compound, space group, method, result
Cs4KF5, R-3m, HSE06 hybrid DFT, theoretical minimum direct energy gap 7.55 eV; crystal density 4.24 g/cm3; signed distance to the hull of all other phases (positive above) 15 meV atom⁻¹
Be(CN)2, P42nm, HSE06 hybrid DFT, theoretical minimum direct energy gap 7.72 eV
NaSbF6, R-3, HSE06 hybrid DFT, theoretical minimum direct energy gap 7.81 eV
CdSb-type ZnAs, -, r²SCANh, theoretical minimum direct energy gap 1.50 eV; crystal density 6.01 g/cm3